{"formula": "NaNi4Sn2", "sg": "I4/mcm", "xc": "r²SCAN+rVV10", "unit-cell volume [Å³]": 443.2, "number of atoms in the cell": 28, "volume per atom [Å³]": 15.83}
{"formula": "magnesium zinc oxide (MgZnO2)", "sg": "P3m1", "xc": "r²SCAN", "unit-cell volume [Å³]": 47.23, "number of formula units Z": 1, "volume per atom [Å³]": 11.81}